r2SCAN run on CaAu12 [I4/mmm] finished: unit-cell volume = 499.2 Å³, number of atoms in the cell = 26
r2SCAN+rVV10 run on Ta2NiS6 [P-31m] finished: unit-cell volume = 176.0 Å³, number of formula units Z = 1
r2SCAN run on Sc3WN5 [P-1] finished: unit-cell volume (Z = 8) = 891.4 Å³
r2SCAN+rVV10 run on CdAlGeAs3 [C2] finished: unit-cell volume = 3478 Å³, number of atoms in the cell = 144, volume per atom = 24.15 Å³
r2SCAN run on NiCuAl2 [P4/mmm] finished: unit-cell volume = 49.04 Å³, number of formula units Z = 1
PBE run on hcp Cd [P63/mmc] finished: unit-cell volume (2 atoms) = 45.64 Å³, volume per atom = 22.82 Å³
r2SCAN+rVV10 run on tungstenite (tungsten disulphide) [P6_3/mmc] finished: unit-cell volume = 108.7 Å³, number of formula units Z = 2
r2SCAN run on Ni5GaP [P4/mmm] finished: unit-cell volume = 78.77 Å³, number of atoms in the cell = 7
PBEsol run on IrCo3Si4 [R3] finished: unit-cell volume (hexagonal axes) = 271.5 Å³, number of formula units Z = 3
r2SCAN run on alpha-Sr2VO4 [I4/mmm] finished: unit-cell volume (14 atoms) = 182.7 Å³
PET-OMat (a learned potential that was trained on PBE), at its own relaxed structure and not DFT's run on β-gallium(III) oxide finished: unit-cell volume (Z = 4) = 220.0 Å³, volume per atom = 11.00 Å³
rev-vdW-DF2 run on PbZnSSe [P3m1] finished: unit-cell volume (4 atoms) = 97.86 Å³